Simulation summary

crystal  space group  theory  remark  result
Na4DySc3Te8  R-3m  r2SCAN+rVV10  4f levels left out  energy above the hull (EAH) 6 meV atom⁻¹; crystal density 5.03 g/cm3; formation energy per atom including spin-orbit coupling -1.431 eV per atom
amorphous Si29.8Al9.4O34.6N26.1  -  r2SCAN+rVV10  a learned potential made the glass  mass per unit volume 2.877 g/cm3; Young's modulus 163.435 GPa; mean coordination of the cations 4.094; mean bond length 1.726 Å; formation energy relative to the pure elements -2.102 eV per atom
Sr3V5S11  No. 15  r²SCAN  -  calculated energy gap 0.1 eV
CsTm2Cu3Se5  No. 63  r²SCAN  4f levels left out  energy above the hull (EAH) 8 meV atom⁻¹; crystal density 6.87 g/cm3